* Ca3FeRhO6 [R-3c], at 600 K: r²SCAN+U wavenumber below which modes carry 50% of the heat in a polycrystal with 100 nm grains 96 cm^-1, wavenumber below which modes carry 90% of the heat in a polycrystal with 100 nm grains 302 cm^-1